{"compound": "hexagonal Bi2FeHo6", "space_group": "P-62m", "method": "r2SCAN+rVV10", "Ho-site m_spin magnitude (incl. SOC, excl. 4f moments) [μ_B]": 0.12, "Fe-site m_spin magnitude (incl. SOC, excl. 4f moments) [μ_B]": 2.57, "total spin moment without the 4f contribution (with SOC) [μB per formula unit]": 0.55}